{"formula": "YTh2SiN5", "sg": "P-4c2", "xc": "DFT-r2SCAN", "magnetic moment [μB/formula unit]": 0.00}
{"formula": "cubic titanium dioxide", "sg": "#225", "xc": "DFT-PBE", "magnetic moment [μB/formula unit]": 0.00}
{"formula": "Ni4Li3O8", "sg": "#5", "xc": "r2SCAN+U", "remark": "the magnetic order is undecided", "total spin moment [μB per formula unit]": 1.00}
{"formula": "Sr2MoO4", "sg": "Cmce", "xc": "r2SCAN+U", "magnetic moment per formula unit [μB]": 0.00}
{"formula": "VCd2BiO6", "sg": "#36", "xc": "r2SCAN+rVV10", "total spin moment [μB/formula unit]": 0.00}
{"formula": "GaNi3As3", "sg": "#6", "xc": "r2SCAN+rVV10", "magnetic moment per formula unit [μB]": 0.00}
{"formula": "Si7C", "sg": "#121", "xc": "DFT-PBE", "total spin moment [μB/formula unit]": 0.00}
{"formula": "MoO3 (molybdenum trioxide)", "sg": "#146", "xc": "r2SCAN+rVV10", "total magnetic moment [μB/formula unit]": 0.00}
{"formula": "Pt7Co2", "sg": "#69", "xc": "PBEsol+SOC", "net magnetic moment [μB per formula unit]": 5.83}
{"formula": "TiZr4SiSb2", "sg": "#140", "xc": "r2SCAN+rVV10", "magnetic moment [μB/formula unit]": 0.00}
{"formula": "WFePt6", "sg": "P4/mmm", "xc": "DFT-HSE06", "net magnetic moment per f.u. [μB]": 0.24}
{"formula": "PtFeP6", "sg": "#201", "xc": "DFT-r2SCAN", "total spin moment [μB per formula unit]": 0.00}
{"formula": "L12 Pt3V", "xc": "BLYP", "magnetic moment per formula unit [μB]": 1.34}
{"formula": "Sn4CoMnCr6", "sg": "#107", "xc": "DFT (LDA)", "total magnetic moment [μB per formula unit]": 0.03}
{"formula": "HfZr2VO8", "sg": "Amm2", "xc": "r2SCAN+rVV10", "remark": "another spin order may be lower", "total magnetic moment [μB/formula unit]": 1.00}
{"formula": "Cu4LaBaO8", "sg": "#71", "xc": "DFT-r2SCAN", "remark": "the magnetic order is undecided", "magnetic moment [μB per formula unit]": 1.00}